Pt2Si (Fm-3m) by GGA-PBEsol => lowest optical phonon at the zone centre (negative if imaginary) 163.3 cm⁻¹, mean linear thermal expansion coefficient at 300 K 7.876 10⁻⁶/K, mean Grüneisen parameter at 300 K 2.204, heat capacity at constant pressure at 300 K 70.44 J/(mol K), entropy at 298.15 K 97.86 J/(mol K)